DFT results

compound & space group & system & method & unit cell dimension a [angstrom] & c-axis length [angstrom] & D_calc [g/cm3] & mean nearest-neighbour distance [angstrom] & smallest first-neighbour distance of tellurium [angstrom] & maximum first-shell Te–neighbour separation r_max [angstrom] \\
\hline
Hg2 Pb1 Te3 & P3̄m1, no. 164 & external pressure of 1 GPa & r²SCAN & 4.386 & 10.68 & 9.252 & 3.072 & 3.037 & 3.180 \\